Computed values

1. CuMnHf4 (space group P4/mmm), +1% uniaxial strain along [100]: PBEsol+DMFT electronic specific-heat coefficient γ 32.958 mJ/(mol K²)
2. Zr2MoSe3Te3 (space group P3m1): PBEsol+DMFT electronic specific-heat coefficient γ 6.651 mJ/(mol K²)
3. Al2TiCd (space group P4/mmm): PBEsol+DMFT electronic specific-heat coefficient γ 3.764 mJ/(mol K²)
4. W3Ti5C2N2 (space group C2): PBEsol+DMFT electronic specific-heat coefficient γ 19.44 mJ/(mol K²)
5. CoNbP (space group P-62m): PBEsol+DMFT electronic specific-heat coefficient γ 5.898 mJ/(mol K²)
6. Co2Zr3Mg (space group P4/mmm): PBEsol+DMFT electronic specific-heat coefficient γ 20.430 mJ/(mol K²)
7. AuLiNi6Pt4 (space group I4/mmm), on the lattice of Pt4Pd6LiAu: PBEsol+DMFT electronic specific-heat coefficient γ 124.6 mJ/(mol K²)
8. VZr2SSe5 (space group P3m1): PBEsol+DMFT electronic specific-heat coefficient γ 84.969 mJ/(mol K²)
9. AlCo2Ir (space group P4/mmm), (110)-oriented surface, 5.5 Å film: PBEsol+DMFT electronic specific-heat coefficient γ 32.332 mJ/(mol K²)
10. MoCd12 (space group Im-3): PBEsol+DMFT electronic specific-heat coefficient γ 9.09 mJ/(mol K²)
11. Co6FeGe (space group P-6m2): PBEsol+DMFT electronic specific-heat coefficient γ 64.376 mJ/(mol K²)
12. Al3Cu5Ru4 (space group P3m1): PBEsol+DMFT electronic specific-heat coefficient γ 23.29 mJ/(mol K²)
13. CuPtCo (space group C2/m): PBEsol+DMFT electronic specific-heat coefficient γ 56.94 mJ/(mol K²)
14. NiS2 (nickel disulphide) (space group Pnnm): PBEsol+DMFT electronic specific-heat coefficient γ 10.983 mJ/(mol K²)
15. MgTi2Hf (space group P4/mmm): PBEsol+DMFT electronic specific-heat coefficient γ 10.576 mJ/(mol K²)
16. AlNiSc2 (space group P4/mmm), (110)-oriented surface, 6.8 Å film: PBEsol+DMFT electronic specific-heat coefficient γ 10.616 mJ/(mol K²)
17. Sc2CoPt3Ag2 (space group Fmmm): PBEsol+DMFT electronic specific-heat coefficient γ 30.480 mJ/(mol K²)
18. Co3Ir (space group Imm2), -0.8% biaxial strain in the (001) plane: PBEsol+DMFT electronic specific-heat coefficient γ 43.96 mJ/(mol K²)
19. PdIr4Sc5 (space group P4/mmm): PBEsol+DMFT electronic specific-heat coefficient γ 6.47 mJ/(mol K²)
20. NiPtCo4 (space group P6/mmm): PBEsol+DMFT electronic specific-heat coefficient γ 193.86 mJ/(mol K²)
21. PtNbSi (space group Pnma): PBEsol+DMFT electronic specific-heat coefficient γ 4.341 mJ/(mol K²)
22. Sc4RhCu2Al (space group R-3m): PBEsol+DMFT electronic specific-heat coefficient γ 10.472 mJ/(mol K²)
23. Ru3CoNi2 (space group Cm): PBEsol+DMFT electronic specific-heat coefficient γ 21.726 mJ/(mol K²)
24. PtRuZrSc (space group F-43m): PBEsol+DMFT electronic specific-heat coefficient γ 7.028 mJ/(mol K²)
25. Ir2RhSc (space group P4/mmm): PBEsol+DMFT electronic specific-heat coefficient γ 10.292 mJ/(mol K²)
26. CoTeBr (space group Pmmn), sheet, 2 layers: PBEsol+DMFT electronic specific-heat coefficient γ 3.492 mJ/(mol K²)
27. Cu4MnS5 (space group I-4), +1% biaxial strain in the (001) plane: PBEsol+DMFT electronic specific-heat coefficient γ 23.36 mJ/(mol K²)
28. OsMoTa2 (space group Fm-3m): PBEsol+DMFT electronic specific-heat coefficient γ 3.024 mJ/(mol K²)
29. VTaSSe3 (space group P3m1), on the lattice of TaSnSSe3: PBEsol+DMFT electronic specific-heat coefficient γ 29.982 mJ/(mol K²)
30. V2HfP (space group Cmcm): PBEsol+DMFT electronic specific-heat coefficient γ 5.840 mJ/(mol K²)
31. Pd3TiSc2 (space group P2/m): PBEsol+DMFT electronic specific-heat coefficient γ 14.592 mJ/(mol K²)
32. NiNbAs (space group P-62m), on the lattice of MoNiAs: PBEsol+DMFT electronic specific-heat coefficient γ 4.299 mJ/(mol K²)